Calculations on BaCaAl$_4$Ga$_4$ (Cmmm, No. 65) with MACE-MPA-0 (machine-learned potential) yield a volume of the unit cell of 431.8 Å³, a number of formula units Z of 2 and a volume per atom of 21.59 Å³.
With r2SCAN, we obtain for β-Li2SO4 (P21/c) a conventional cell volume (28 atoms) of 326.2 Å³.
With r2SCAN+U, we obtain for CuMgPdO$_4$ (Imma, No. 74) a cell volume V of 308.8 Å³, a number of formula units Z of 4 and a volume per atom of 11.03 Å³.
With r2SCAN, we obtain for Sc3WZn2 (P4/mmm) a unit cell volume (Z = 1) of 111.1 Å³.
With PBEsol, we obtain for TiGe$_3$O$_8$ (C2/m, No. 12) a unit-cell volume of 232.3 Å³ and a number of formula units Z of 2.
Calculations on C$_6$H$_2$Br$_4$ (P2$_1$/c, No. 14) with rVV10 yield a volume of the conventional unit cell (24 atoms) of 424.0 Å³.
Calculations on Cu3Ag4AuAl (Cm) with HSE06 yield a unit cell volume of 279.4 Å³, a number of atoms in the cell of 18 and a volume per atom of 15.52 Å³.
Calculations on ZrWN (Cm, No. 8) with r2SCAN yield a unit cell volume of 248.3 Å³, a number of atoms in the cell of 18 and a volume per atom of 13.79 Å³.
Calculations on SrPdGe (P2$_1$3, No. 198) with r2SCAN yield a unit cell volume of 292.1 Å³ and a number of formula units Z of 4.
With PBE+D3(BJ), we obtain for CsRbBr2 (P4/mmm) a cell volume (4 atoms) of 151.8 Å³ and a volume per atom of 37.95 Å³.
Calculations on B20 CoSi with GFN1-xTB (tight binding) yield a cell volume (Z = 4) of 91.94 Å³.
Calculations on LiSbS2 (Pnma) with r2SCAN+D4 yield a conventional cell volume of 351.5 Å³ and a number of formula units Z of 4.
Calculations on CaSnSeO6 (P312) with SevenNet-0+D3(BJ) (machine-learned potential) yield a unit cell volume (9 atoms) of 115.6 Å³.
Calculations on Zn$_5$Ge$_3$O$_8$ (Cm, No. 8) with rVV10 yield a unit-cell volume of 468.8 Å³, a number of formula units Z of 2 and a volume per atom of 14.65 Å³.
Calculations on FeNiB$_2$ (P2$_1$/m, No. 11) with PBE yield a unit cell volume of 63.42 Å³ and a number of formula units Z of 2.
Calculations on NiPtTe$_{10}$ (C2/m, No. 12) with HISS yield a unit cell volume (Z = 2) of 693.5 Å³.
Calculations on GeSi$_2$O$_6$ (I-42m, No. 121) with PBE yield a unit cell volume (Z = 4) of 703.4 Å³.
With PBEsol, we obtain for TiZn (P-6m2) a unit-cell volume (2 atoms) of 30.00 Å³.
Calculations on MgCN2 (Pnma) with r2SCAN+rVV10 yield a volume of the conventional unit cell of 166.1 Å³, a number of formula units Z of 4 and a volume per atom of 10.38 Å³.
Calculations on B1 CdTe with r2SCAN+rVV10 yield a volume of the conventional unit cell (8 atoms) of 220.8 Å³.
Calculations on Ti3AlP4 (P-3m1) with r2SCAN+rVV10 yield a unit cell volume of 125.8 Å³ and a number of atoms in the cell of 8.
Calculations on BaCaF$_2$ (C2/m, No. 12) with HSE06 yield a unit cell volume (8 atoms) of 212.3 Å³.
With r2SCAN+rVV10, we obtain for Au$_2$RuSe$_3$ (P-1, No. 2) a cell volume V of 939.4 Å³ and a number of formula units Z of 8.
With PET-OMat-S (machine-learned potential), we obtain for BaAuAgGe$_2$ (I-4m2, No. 119) a cell volume V (10 atoms) of 235.9 Å³ and a volume per atom of 23.59 Å³.